DFT results

Y4Bi2S9 (P-3c1); r2SCAN+rVV10; modulus of elasticity in shear 25.0 GPa; modulus of elasticity 67.5 GPa; lateral contraction ratio ν 0.35; ρ 4.57 g/cm3; bulk modulus (K) 72.7 GPa; A^U 0.21
cubic LuMg (100)/cubic CaSe (100) interface; r2SCAN+rVV10; shortest distance across the interface 2.79 Å; interface dipole potential 0.933 eV
Lu3PdNi2 (P4/mmm); DFT (r2SCAN); average DOS within approximately ±0.2 eV of the Fermi level 0.571 states/eV per atom
hexagonal CsMgPO₄·6H₂O; r2SCAN+rVV10; mean atoms-in-molecules (AIM) charge on Cs 0.91 e; mean atoms-in-molecules (AIM) charge on Mg 1.79 e; mean atoms-in-molecules (AIM) charge on H 0.64 e; mean atoms-in-molecules (AIM) charge on P 3.86 e; mean atoms-in-molecules (AIM) charge on O -1.43 e
HfSnPt₂Se₈ (P2/m, monoclinic); r2SCAN+rVV10; atomic volume 23.8 A^3/atom
CeSbO₄Cl (C2/m, monoclinic); hybrid DFT (HSE06); calculated band gap Eg 2.88 eV
La12MgCu5 (Immm); DFT (r2SCAN); number of electrons in occupied 5d states per La atom 2.3; occupied La 5d band center relative to the Fermi level -1.23 eV; number of electrons in occupied 4f states per La atom 0.1; occupied La 4f band center relative to the Fermi level -1.08 eV; number of electrons in occupied 3d states per Cu atom 9.6; occupied Cu 3d band center relative to the Fermi level -3.35 eV
Ga₇AlO₁₂ (P1̄, triclinic), Hᵢ defect, Δμ at the growth limit of lowest defect ΔHf; r2SCAN with HSE06 band edges; midgap formation energy 0.11 eV
Hf₆Ru₅Ir (Immm, orthorhombic); DFT (r2SCAN); absorption cross section per unit volume of a small sphere in water from 400 to 700 nm 11 μm²/μm³; absorption cross section per unit volume of a small sphere in water from 700 to 1350 nm 5.7 μm²/μm³
(110)-oriented Rb₂KCoH₆ surface (Fm3̄m, cubic), film 8.8 angstroms in thickness; DFT (r2SCAN); calculated minimum direct band gap 1.519 eV
AgZn₂InS₄ (I4̄2m, tetragonal), Mg(In) defect, Δμ at the growth limit of lowest defect ΔHf; r2SCAN with HSE06 band edges (remark: further charges may be stable); formation energy at the VBM for charge state -1 1.38 eV
Sr3Ga2Ge3 (Cmcm); DFT (r2SCAN); main component Vzz of the EFG tensor at Ga 1.90 ×10²¹ V/m²; quadrupole asymmetry parameter for gallium 0.62; magnitude of the Ga quadrupole coupling constant 7.87 MHz; Ga NQR frequency ν_NQR (highest line) 4.18 MHz
CuNiP₂O₇ (C2, monoclinic), at T = 300 K; r2SCAN+U; lattice contribution to the b-axis thermal conductivity 1.7 W/(m K); phonon thermal conductivity parallel to c 1.6 W/(m K)
LiGaV₄O₈ (I4̄, tetragonal); r2SCAN+U (remark: without LO-TO splitting); highest Γ-point phonon frequency 688 1/cm
La₂Pd₆Ge (C2/m, monoclinic); DFT (r2SCAN); La 5d projected DOS at the Fermi level (states/eV per La atom) 0.55; La 4f projected DOS at the Fermi level (states/eV per La atom) 0.073; Pd 4d projected DOS at the Fermi level (states/eV per Pd atom) 0.29; Ge 4s projected DOS at the Fermi level (states/eV per Ge atom) 0.080; Ge 4p projected DOS at the Fermi level (states/eV per Ge atom) 0.90
Cu2CoO3 (Pmmn); r2SCAN+U; magnetization M 0.00 μB/atom